Computed values

At the r²SCAN+SOC level, holes in CaScAlSiO6 (space group C2) (remark: The holes are so heavy that they may hop rather than move in bands, which the calculation assumes) shows a peak relaxation-time-normalized power factor at 300 K of 5.4 ×10¹⁰ W/(m K² s), a peak relaxation-time-normalized power factor at 600 K of 5.2 ×10¹⁰ W/(m K² s) and a peak relaxation-time-normalized power factor at 900 K of 5.2 ×10¹⁰ W/(m K² s).

At the r²SCAN+SOC level, n-type conduction in AgGa5Se4S4 (space group P-42m) (remark: The undoped crystal's own electrons and holes change the coefficient by 10 μV/K or more up to 10¹⁸ per cm³ at 900 K, and the second set's often at heavier doping and lower temperature too. Those values hang on the gap, and on giving electrons and holes the same relaxation time. r2SCAN usually makes a gap too narrow. HSE06 gives these bands a gap of 1.49 eV) shows a peak relaxation-time-normalized power factor at 300 K of 4.4 ×10¹⁰ W/(m K² s), a peak relaxation-time-normalized power factor at 600 K of 16 ×10¹⁰ W/(m K² s) and a peak relaxation-time-normalized power factor at 900 K of 30 ×10¹⁰ W/(m K² s).